a MoN(101̄0)/SiSe₂(110) Schottky contact was studied in r2SCAN+rVV10 with HSE06 band edges (remark: this method failed a lab check: a barrier's change between two metals on one substrate), where its electron injection barrier equals 0.305 eV and its hole injection barrier equals 2.35 eV. Within DFT (r2SCAN), double perovskite Sr₂CuOsO₆ is found to have a μ_Cu of -0.58 μ_B and a μ_Os of 0.82 μ_B. In the lab, WO2 (P21/c) shows a work function of 4.95 eV. monoclinic WO₂(100) surface was studied in DFT (r2SCAN), where its electron work function equals 3.88 eV. Within DFT (r2SCAN), Bi₂InS₄F [C2/m] is found to have a magnitude of CQ(In) of 202 MHz, a highest In NQR frequency of 33.7 MHz, a principal component of the electric field gradient at the fluorine site of -5.46 ×10²¹ V/m² and an asymmetry parameter η of the F EFG tensor of 0.32. Ti₆HfAl [P6̄m2] was studied in RPA@r2SCAN, where its heat of formation equals -0.07 eV per atom. Fr₃CoF₆ [P1̄] was studied in r2SCAN+U shifted to the HSE06 gap, where its direct absorption onset at α = 1 μm⁻¹ equals 4.24 eV, its theoretical absorption onset energy minus bandgap equals 0.03 eV, its direct absorption onset at α = 10 μm⁻¹ equals 5.28 eV, its α_dir(589 nm) equals 0.00 per μm and its theoretical maximum power conversion efficiency of a 0.5 μm thick solar cell from direct absorption equals 0.0 %. Within r2SCAN+U, NbV₃O₈ [P2/m] (remark: the magnetic order is undecided) is found to have a highest magnetic moment on any atom of 1.41 μ_B, a magnetization of 0.37 T and an E(lowest non-FM order) − E(FM) of 0.0 meV per magnetic atom. YBi₂O₄At [P4/mmm] was studied in DFT (r2SCAN), where its energy above hull (E_hull) equals 0.0 meV atom⁻¹, its D_calc equals 8.56 g/cc and its formation energy with SOC equals -1.911 eV per atom. Within DFT (r2SCAN), BaZnSn₂ [Cmcm] is found to have an avg. Bader vol. (Ba) of 29.1 Å3, an avg. Bader vol. (Zn) of 19.6 Å3 and an avg. Bader vol. (Sn) of 34.0 Å3. hexagonal Gd₂O₃ (+1.5% biaxial strain in the (10-10) plane) was studied in DFT (PBEsol), where its maximum local spin moment equals 6.779 μ_B, its energy relative to the unstrained structure equals 2.234 meV atom⁻¹ and its mean in-plane stress σ∥ (positive = tensile) equals 1.990 GPa. Cs2LiYbI6 [Fm-3m] was studied in r2SCAN+rVV10, where its closest Li–I contact distance equals 2.92 Å, its closest Yb–I contact distance equals 2.98 Å and its closest Cs–I contact distance equals 4.18 Å. Within rVV10, Sn₄Te₃SeH₄I₄ [R3m] is found to have a volume of 27.4 Å³/atom. ZrSnPt₃Se₁₀ [P3m1] was studied in GFN1-xTB (tight binding) (remark: doubtful: it relaxed to a cell whose proportions differ from the given one's by over 8%), where its theoretical VBM–CBM gap equals 0.00 eV. Within DFT (r2SCAN), LaRuGe₃(100) surface [I4mm] (8.8 Å film) is found to have an electron work function of 4.06 eV. TlCoFe₂Br₈ [P1] was studied in r2SCAN+U+rVV10, where its μ_Co equals -2.62 μ_B. Within r2SCAN shifted to the HSE06 gap + spin-orbit coupling, CsBiSe2 [R-3m] is found to have a refractive index at 589 nm (E ⊥ c) of 3.90 and a refractive index at 589 nm for light polarized along c of 3.34. Pd6GaAs [P4/mmm] was studied in hybrid DFT (HSE06), where its theoretical VBM–CBM gap equals 0.00 eV. A neutral Bi vacancy in BiMnO3 [Pnma] (Bi-rich) was studied in r2SCAN+U, where its total moment difference (final − initial) equals -3 μ_B. Within DFT (r2SCAN), Ni₃RhPt₄ [I4/mmm] is found to have an ωp of 5.46 eV, an rms electron group velocity at EF of 3.66 ×10⁵ m/s, a ρ0λ product of 7.19 ×10⁻¹⁶ Ω m², a smallest intraband plasma frequency of 4.93 eV, an ωp,max of 5.70 eV and a resistivity scaling figure of merit ρλ for the best axis of 6.76 ×10⁻¹⁶ Ω m². Measurements on AgFeSe2 (I-42d) find a band gap of 0.23 eV (chalcopyrite). Within optB86b-vdW, chalcopyrite AgFeSe₂ is found to have a theoretical VBM–CBM gap of 0.00 eV. The V_{Cd} defect in ordered Cd₀.₅Zn₀.₅S [Pna2₁] was studied in r2SCAN with HSE06 band edges (remark: further charges may be stable), where its charge-state transition level (2−/1−) referenced to the VBM equals 1.20 eV and its charge-state transition level (2−/1−) under the CBM equals 1.49 eV. InGa₂PAs₂ [I4̄m2] was studied in hybrid DFT (HSE06), where its theoretical lowest direct band-gap energy E_dir equals 1.174 eV and its hole conductivity effective mass (directional harmonic mean) equals 0.146 m_e. SiC2N4 [Pn-3m] (+3.6% biaxial strain in the (111) plane, other dimensions held) was studied in DFT (PBEsol), where its theoretical lowest direct band-gap energy E_dir equals 4.072 eV. Within MS-B86bl, CaCdNH [P6₃mc] is found to have a volume of 15.5 Å³/atom.